Simulation summary

triclinic C₉H₁₂ClN₃O₄ in P1̄ / r2SCAN+rVV10 / convex hull distance ΔE_hull 275 meV per atom / cohesive energy E_c 4.64 eV per atom / calculated density 1.68 g/cm3
YAl3O6 in Pmc21 / HSE06 hybrid DFT / computed minimum vertical gap between the valence and conduction bands 6.16 eV
rhombohedral CdZn₂S₂Se in R3m, neutral point defect V_Zn (next to 4 S), pure-element reservoirs, 24-atom supercell / PET-MAD-S 1.6 (machine-learned potential) / E_form 4.02 eV
tetragonal Zr₂Cu₂Au in P4/mbm / r2SCAN meta-GGA / imaginary part of the interband dielectric function at 3 eV 14 / imaginary part of the interband dielectric function at 5 eV 8.9
monoclinic Sr₂MnTeO₆ in P2₁/c / r2SCAN+U / maximum local spin magnetic moment μ_spin within a sphere 4.19 μ_B / average spin splitting in the highest 1 eV of occupied states 0.005 eV / average spin splitting within 1 eV above the conduction band minimum 0.003 eV
tetragonal La₄TaN₅ in I4 / r2SCAN meta-GGA / net spin moment 0.00 μ_B/atom
Cu3TaTe4 in P-43m, temperature: 300, bands: hse06, carriers: holes, doping: 19 / phonons at Γ and the response to a field (r2SCAN+rVV10) / static relative permittivity supplied to AMSET 9.2 / effective polar optical phonon energy 17 meV
trigonal GaGeO₃ in P3̄1m, -3.6% [112̄0] uniaxial strain / r2SCAN meta-GGA / lowest Γ-point phonon frequency excluding acoustic modes (imaginary reported as negative) 144.1 1/cm / mean electronic dielectric constant ε_∞ 3.692 / long-wavelength refractive index n_∞ averaged over polarisation directions 1.921
tetragonal Ba₂HfMoO₆ in I4/mmm / r2SCAN+U and HSE06 / low-frequency dielectric constant 29.4
orthorhombic Gd₂YMg₃AgAu₂ in Amm2 / r2SCAN meta-GGA / average atomic basin volume of gadolinium from Bader analysis 20.3 Å3 / average atomic basin volume of yttrium from Bader analysis 17.6 Å3 / average atomic basin volume of magnesium from Bader analysis 8.8 Å3 / average atomic basin volume of silver from Bader analysis 43.7 Å3 / average atomic basin volume of gold from Bader analysis 40.1 Å3
beta-acetonitrile (C₂H₃N), +3% [010] uniaxial strain / M06 / computed minimum direct band gap 9.194 eV
orthorhombic Mg₂Si in Pnma / r2SCAN + SOC (remark: The undoped crystal's own electrons and holes change the coefficient by 10 μV/K or more up to 10²¹ per cm³ at 300 K, up to 10²¹ at 600 K and up to 10²¹ at 900 K, and the second set's often at heavier doping and lower temperature too. Those values hang on the overlap, and on giving electrons and holes the same relaxation time. r2SCAN can close a real gap) / σ_a/τ (undoped, 300 K) 120 ×10¹⁸ per Ω m s / σ_a/τ (undoped, 600 K) 130 ×10¹⁸ per Ω m s / σ_a/τ (undoped, 900 K) 130 ×10¹⁸ per Ω m s / ratio of b-axis electrical conductivity to relaxation time at 300 K without doping 100 ×10¹⁸ per Ω m s / ratio of b-axis electrical conductivity to relaxation time at 600 K without doping 110 ×10¹⁸ per Ω m s / ratio of b-axis electrical conductivity to relaxation time at 900 K without doping 120 ×10¹⁸ per Ω m s
tetragonal K₂Na₄Fe₂O₅ in P4₂/mnm / r2SCAN+U / convex hull distance ΔE_hull 17 meV per atom / calculated density 2.86 g/cm3
H-type La₂Si₂O₇ in P1̄ / r2SCAN meta-GGA / specific heat capacity at 300 K 0.437 kJ/(kg K)
orthorhombic Ba₆AuScHf₂Ti₂O₁₈ in Immm / HSE06 hybrid DFT / computed band gap 2.76 eV
IrCo7 in Fm-3m / r2SCAN meta-GGA / volume per atom 11.5 A^3/atom